Calculated properties

MgRu2Sn2 (P4/mbm), 119Sn Mössbauer spectrum | r2SCAN | Sn isomer shift relative to CaSnO3 or SnO2 1.44 mm/s | electric quadrupole splitting at the tin nucleus 0.90 mm/s | Vzz at the Sn nucleus -10.8 ×10²¹ V/m² | EFG asymmetry (Sn) 0.24
trigonal CsSb(PO4)2 (P-3) | r2SCAN | rms displacement of O along c at 298 K 0.119 angstrom | u_rms of O perpendicular to c at 298 K 0.099 angstrom
monoclinic BiAsO3 (P21/m) | r²SCAN+rVV10 | energy spacing of the two uppermost valence bands 0.33 eV
a-Si31.8Sc4.8O48.9N14.6 | HSE06 (remark: a learned potential made the glass) | computed band gap Eg including band-tail states 4.450 eV
orthorhombic tungsten trioxide (Cmcm) | r²SCAN + SOC | ni at 900 K 4.7e+15 per cm³
CrTiS3 (R-3) | r2SCAN | saturation magnetic polarisation Js 0.53 T | spin polarization at the Fermi level 100 %
monoclinic La2RhPt (P21/m) | r2SCAN | density of states at the Fermi level with spin-orbit coupling 0.56 per eV per atom | atomization energy per atom with SOC 5.54 eV atom⁻¹
hexagonal Ba3HfIr2O9 (P63/mmc) | r2SCAN | per-axis rms displacement of Ba atoms from equilibrium at 298 K 0.080 angstrom | per-axis rms displacement of Hf atoms from equilibrium at 298 K 0.054 angstrom | per-axis rms displacement of Ir atoms from equilibrium at 298 K 0.050 angstrom | per-axis rms displacement of O atoms from equilibrium at 298 K 0.083 angstrom
orthorhombic Ga5P3Se3 (Pmm2) | HSE06 + SOC | ni at 900 K 2.9e+15 per cm³
monoclinic Rb2UCl4F2 (C2/m) | r²SCAN+U | occupation n_3p per Cl atom 5.5 | occupied Cl 3p band center relative to the valence band maximum -2.66 eV | occupation n_2p per F atom 5.4 | occupied F 2p band center relative to the valence band maximum -4.96 eV
cubic perovskite BaMoO3, uniaxial [001] strain of +0.5% | PBEsol+DMFT | largest local d moment surviving at long times in the paramagnet 0.586 μB | largest instantaneous d-shell magnetic moment 1.805 μB | quasiparticle mass enhancement 1.600
rhombohedral calcium hexafluorotitanate (R-3) | r²SCAN + SOC | valence-band spin-splitting energy 0.00 meV | valence-band linear Rashba/Dresselhaus spin-splitting coefficient 0.00 eV Å | CB spin splitting 0.00 meV | spin-splitting parameter α of the conduction band 0.00 eV Å
double perovskite Tb2NiMnO6 | r²SCAN+U | dNN(Mn–O) 1.90 angstrom | dNN(Ni–O) 2.02 angstrom | dNN(Tb–O) 2.25 angstrom
orthorhombic Zr6TaIn5 (Cmmm) | r2SCAN | ε′(633 nm) 3.5 | ε″(633 nm) 21
rhombohedral Sr3LaPt8 (R3m) | r2SCAN | free-carrier plasma energy without interband screening 4.13 eV | lowest plasmon frequency 11.98 eV | Q_LSP (−ε′/ε″) at 633 nm 0.29 | total solar absorptance of an opaque surface 41 % | VLT (10 nm film) 26 % | hyperbolic spectral bandwidth Δ(ħω) 0.00 eV
orthorhombic HfTi2C3 (Immm) | r2SCAN | Vzz at the Hf nucleus -4.62 ×10²¹ V/m² | EFG asymmetry (Hf) 0.48 | modulus of the hafnium nuclear quadrupole coupling e²Qq/h 377 MHz | highest Hf NQR frequency 78.8 MHz | Vzz at the Ti nucleus 0.82 ×10²¹ V/m² | EFG asymmetry (Ti) 0.30